Simulation summary

rhombohedral GeSe (germanium(II) selenide) (#166) (at T = 600 K) was studied in r2SCAN+rVV10, where its cubic forces at classical thermal displacements percent of harmonic equals 27, its four phonon percent of heat carrying phonons scattering equals 11 and its tunnelling percent of conductivity equals 4.
hexagonal Co3Th7 (#186) was studied in r2SCAN, where its interband ε2 (3 eV) equals 17 and its interband ε2 (5 eV) equals 7.1.
hexagonal ScCsTeSe (#186) was studied in r2SCAN+rVV10, where its magnetic moment equals 0.00 μB/atom.
rhombohedral Sn5Sb2 (#166) was studied in rev-vdW-DF2, where its volume equals 29.4 Å³/atom.
Within r2SCAN, Ba4Au2WO6 (P-3m1) is found to have a density of 6.51 g/cm³, an energy above competing phases of 126 meV/atom and a cohesive energy of 5.40 eV/atom.
Within r2SCAN+rVV10, amorphous aluminum phosphorus oxide (P/(Al+P) = 0.2) (remark: a learned potential made the glass) is found to have a density of 2.85 g/cm³.
monoclinic CrSbS3 (chromium antimony trisulfide) (#11) was studied in r2SCAN+rVV10, where its shear modulus equals 21.0 GPa, its Young's modulus equals 53.5 GPa, its Poisson ratio equals 0.27, its density equals 4.22 g/cm³, its hydrostatic bulk modulus equals 33.6 GPa and its universal anisotropy index equals 2.6.
Within HSE06, CsHgVCl6 (C2) is found to have a calculated band gap of 2.97 eV.
N replacing Se in tetragonal ordered ZnTe0.5Se0.5 (#122) was studied in HSE06, where its transition level above valence band (0/-1) equals 0.06 eV and its transition level below conduction band (0/-1) equals 2.23 eV.
3R-CuYO2 (+1% (11-20) biaxial strain) was studied in HSE06, where its calculated smallest direct gap equals 4.050 eV, its energy relative to the unstrained cell equals 2.494 meV/atom and its mean in-plane stress, positive in tension equals 2.594 GPa.
triclinic C8H9BrF3NO (#1) was studied in r2SCAN+rVV10, where its hole mass (along b) equals 4.7 m_e.
orthorhombic PdRhLa (#74) was studied in r2SCAN, where its elastic constant (C44) equals 50.2 GPa, its elastic constant (C55) equals 45.8 GPa and its elastic constant (C66) equals 24.8 GPa.
Within r2SCAN+rVV10, trigonal ThNa2As2 (#164) is found to have a calculated band gap of 1.60 eV.
Within r2SCAN, orthorhombic NaKRb2H4 (#63) is found to have a field gradient Vzz (Rb) of 1.78 ×10²¹ V/m², a field gradient's asymmetry (Rb) of 0.33, a quadrupole coupling size (Rb) of 5.73 MHz, a highest NQR line (Rb) of 2.92 MHz, a field gradient Vzz (K) of -0.70 ×10²¹ V/m² and a field gradient's asymmetry (K) of 0.16.
orthorhombic Ga2InIr2NiZr3 (#38) was studied in r2SCAN, where its states at the Fermi level equals 0.43 per eV per atom.
tetragonal V4SrFr2O12 (#123) was studied in r2SCAN+U, where its highest phonon frequency equals 1031 cm-1, its highest longitudinal phonon frequency at gamma equals 1020 cm-1, its mean phonon frequency equals 357 cm-1, its Debye temperature of the mean phonon frequency equals 686 K, its widest phonon gap equals 127 cm-1 and its zero point energy equals 66.5 meV/atom.